DFT results

Within r2SCAN+rVV10, the (100) surface of CsRbSi2 (C2/c) is found to have a surface IE (semilocal DFT) of 2.24 eV and a surface EA (semi-local DFT) of 0.65 eV.

a (010)-oriented CaCdGe2N4 surface (Pc, monoclinic) (against: water) was studied in r2SCAN+rVV10, where its surface IE (semilocal DFT) equals 4.51 eV and its surface EA (semi-local DFT) equals 2.63 eV.